Within r²SCAN, PtRhY (Imma) is found to have a plasma frequency of 4.10 eV, a rms Fermi velocity of 3.90 ×10⁵ m/s, a resistivity times mean free path of 12.6 ×10⁻¹⁶ Ω m², a lowest plasma frequency of 3.81 eV, a highest plasma frequency of 4.35 eV and a resistivity times mean free path along best axis of 11.9 ×10⁻¹⁶ Ω m². Within r²SCAN, Ag$_{5}$Zr (C2/m) is found to have a plasma frequency of 4.95 eV, a rms Fermi velocity of 6.02 ×10⁵ m/s, a resistivity times mean free path of 13.0 ×10⁻¹⁶ Ω m², a lowest plasma frequency of 3.89 eV, a highest plasma frequency of 6.23 eV and a resistivity times mean free path along best axis of 8.57 ×10⁻¹⁶ Ω m². Ni$_{2}$CaAsP (I4mm) was studied in r²SCAN, where its plasma frequency equals 4.57 eV, its rms Fermi velocity equals 5.29 ×10⁵ m/s, its resistivity times mean free path equals 12.8 ×10⁻¹⁶ Ω m², its lowest plasma frequency equals 4.26 eV, its highest plasma frequency equals 5.13 eV and its resistivity times mean free path along best axis equals 10.7 ×10⁻¹⁶ Ω m². BiY$_{4}$As$_{3}$ (P6$_{3}$/mmc) was studied in r2SCAN+rVV10, where its plasma frequency equals 2.42 eV, its rms Fermi velocity equals 5.38 ×10⁵ m/s, its resistivity times mean free path equals 46.7 ×10⁻¹⁶ Ω m², its lowest plasma frequency equals 0.43 eV, its highest plasma frequency equals 2.95 eV and its resistivity times mean free path along best axis equals 31.6 ×10⁻¹⁶ Ω m². Mn$_{3}$CP (Cmcm) was studied in r²SCAN, where its plasma frequency equals 1.86 eV, its rms Fermi velocity equals 1.89 ×10⁵ m/s, its resistivity times mean free path equals 30.2 ×10⁻¹⁶ Ω m², its lowest plasma frequency equals 1.67 eV, its highest plasma frequency equals 1.99 eV and its resistivity times mean free path along best axis equals 26.4 ×10⁻¹⁶ Ω m². Ti3CoIr2 (P4/mmm) was studied in r²SCAN, where its plasma frequency equals 3.87 eV, its rms Fermi velocity equals 3.46 ×10⁵ m/s, its resistivity times mean free path equals 12.5 ×10⁻¹⁶ Ω m², its lowest plasma frequency equals 3.38 eV, its highest plasma frequency equals 4.09 eV and its resistivity times mean free path along best axis equals 11.8 ×10⁻¹⁶ Ω m². SnRh$_{2}$Ca (P4/mmm) was studied in r²SCAN, where its plasma frequency equals 3.12 eV, its rms Fermi velocity equals 5.60 ×10⁵ m/s, its resistivity times mean free path equals 29.9 ×10⁻¹⁶ Ω m², its lowest plasma frequency equals 2.80 eV, its highest plasma frequency equals 3.69 eV and its resistivity times mean free path along best axis equals 20.8 ×10⁻¹⁶ Ω m². IrMg (C2/m) was studied in r²SCAN, where its plasma frequency equals 4.04 eV, its rms Fermi velocity equals 5.83 ×10⁵ m/s, its resistivity times mean free path equals 19.1 ×10⁻¹⁶ Ω m², its lowest plasma frequency equals 3.20 eV, its highest plasma frequency equals 5.01 eV and its resistivity times mean free path along best axis equals 13.8 ×10⁻¹⁶ Ω m².